Crystal & Symmetry & Theory & Result \\
\hline
FeMgO$_6$Si$_2$ & C2/c & r2SCAN+U & unit cell volume 444.4 Å³; number of atoms in the cell 40 \\
CsLi$_4$O$_8$Rb$_3$Si$_2$ & P1 & PBEsol & unit cell volume 259.9 Å³; number of formula units Z 1 \\
AlGa$_2$N$_3$ & Imm2 & r2SCAN & conventional cell volume 132.6 Å³; number of formula units Z 2 \\
Br$_2$CsISn & P4/mbm & r2SCAN+rVV10 & conventional cell volume 400.5 Å³; number of atoms in the cell 10 \\
Rb3Co2F9 & C2 & r2SCAN+U & volume of the unit cell (28 atoms) 440.4 Å³; volume per atom 15.73 Å³ \\
AuBe$_2$Ta$_2$ & Immm & r2SCAN & unit cell volume 135.1 Å³; number of atoms in the cell 10; volume per atom 13.51 Å³ \\
NbCoIr2 & Amm2 & r2SCAN & cell volume (16 atoms) 226.4 Å³; volume per atom 14.15 Å³ \\
NaO$_6$ReSi & P-1 & r2SCAN & unit-cell volume (Z = 8) 1112 Å³ \\
NiS$_2$Zn & C2/m & PW91 & unit cell volume 133.2 Å³; number of atoms in the cell 8 \\
Cu2Zn2F7 & C2/m & SevenNet-l3i5 (machine-learned potential) & volume of the conventional unit cell 320.9 Å³; number of atoms in the cell 22 \\
Cl$_6$F$_8$NbO$_2$Te$_2$V & Pm & r2SCAN+rVV10 & unit cell volume 362.8 Å³; number of atoms in the cell 20; volume per atom 18.14 Å³ \\
Ru$_3$V & Cmcm & r2SCAN & unit cell volume 214.8 Å³; number of atoms in the cell 16 \\